hexagonal NbN(10-10)/cubic Lu2O3(110) / r2SCAN+rVV10 with HSE06 band edges (remark: this method failed a lab check: a barrier's change between two metals on one substrate) / Schottky barrier Φn: 2.27 eV / Schottky barrier Φp: 3.44 eV
MoSi2 in contact with ZnTe(110) / r2SCAN with HSE06 band edges (remark: this method failed a lab check: a barrier's change between two contacts on one III–V crystal; this method failed a lab check: a barrier's change between two nitrides or other such compounds on Si or Ge) / Schottky barrier Φn: 1.31 eV / Schottky barrier Φp: 0.65 eV
P63/mmc La(0001) on R-3m NaHF2(01-12) / r2SCAN+rVV10 with HSE06 band edges (remark: this method failed a lab check: a barrier's change between two metals on one substrate) / Schottky barrier Φn: 1.40 eV / Schottky barrier Φp: 8.01 eV
V3Rh in contact with InAlAs2(110) / r2SCAN with HSE06 band edges (remark: this method failed its lab check) / Schottky barrier Φn: 0.51 eV / Schottky barrier Φp: 0.85 eV